Sn2GaCo3 in P6/mmm, double counting: fixed, kelvin: 600
functional: PBEsol+DMFT at 600 K with a fixed double counting, paramagnetic
Eg (DMFT, paramagnetic): 0.0 eV
m*/m_band (DMFT): 1.9
γ_DMFT per f.u.: 36.2 mJ/(mol K²)
largest screened local moment along one axis from paramagnetic DMFT: 0.5 Bohr magnetons
largest DMFT instantaneous local moment m_inst along the spin quantisation axis: 1.44 Bohr magnetons

Co4Mn4C in I4/mmm, double counting: fixed, kelvin: 600
functional: PBEsol+DMFT at 600 K with a fixed double counting, paramagnetic
Eg (DMFT, paramagnetic): 0.0 eV
largest screened local moment along one axis from paramagnetic DMFT: 3.1 Bohr magnetons
largest DMFT instantaneous local moment m_inst along the spin quantisation axis: 3.36 Bohr magnetons

Al8Fe4Ca in I4/mmm, double counting: fixed, kelvin: 600
functional: PBEsol+DMFT at 600 K with a fixed double counting, paramagnetic
Eg (DMFT, paramagnetic): 0.0 eV
m*/m_band (DMFT): 2.7
γ_DMFT per f.u.: 130.7 mJ/(mol K²)
largest screened local moment along one axis from paramagnetic DMFT: 1.1 Bohr magnetons
largest DMFT instantaneous local moment m_inst along the spin quantisation axis: 1.96 Bohr magnetons

MoTlO3 in P4mm, double counting: following, kelvin: 600
functional: PBEsol+DMFT at 600 K, paramagnetic
Eg (DMFT, paramagnetic): 0.0 eV
m*/m_band (DMFT): 2.8
γ_DMFT per f.u.: 15.5 mJ/(mol K²)
largest screened local moment along one axis from paramagnetic DMFT: 0.6 Bohr magnetons
largest DMFT instantaneous local moment m_inst along the spin quantisation axis: 1.61 Bohr magnetons

MnNaF4 in C2/c, double counting: following, kelvin: 600
functional: PBEsol+DMFT at 600 K, paramagnetic
Eg (DMFT, paramagnetic): 4.0 eV
largest screened local moment along one axis from paramagnetic DMFT: 3.9 Bohr magnetons
largest DMFT instantaneous local moment m_inst along the spin quantisation axis: 3.98 Bohr magnetons

Tl6Co2Mg3Rb in P6/mmm, double counting: fixed, kelvin: 600
functional: PBEsol+DMFT at 600 K with a fixed double counting, paramagnetic
Eg (DMFT, paramagnetic): 0.0 eV
m*/m_band (DMFT): 1.6
γ_DMFT per f.u.: 36.5 mJ/(mol K²)
largest screened local moment along one axis from paramagnetic DMFT: 0.6 Bohr magnetons
largest DMFT instantaneous local moment m_inst along the spin quantisation axis: 1.47 Bohr magnetons

MnSrO2 in Cmcm, double counting: following, kelvin: 600
functional: PBEsol+DMFT at 600 K, paramagnetic
Eg (DMFT, paramagnetic): 0.0 eV
largest screened local moment along one axis from paramagnetic DMFT: 4.6 Bohr magnetons
largest DMFT instantaneous local moment m_inst along the spin quantisation axis: 4.62 Bohr magnetons

Al2FeCr in Fm-3m, double counting: fixed, kelvin: 600
functional: PBEsol+DMFT at 600 K with a fixed double counting, paramagnetic
Eg (DMFT, paramagnetic): 0.0 eV
long-time local moment from DMFT: 2.9 Bohr magnetons
instantaneous on-site magnetic moment m_inst (DMFT): 3.23 Bohr magnetons